DFT results

compound & space group & theory & result \\
\hline
Hf-Ti-Mn compound HfTiMn$_4$ & No. 160 & r2SCAN & formation enthalpy -0.13 eV/atom \\
Ir-Ga compound Ir$_5$Ga$_6$ & No. 71 & r2SCAN & volume per atom 14.6 Å3/atom \\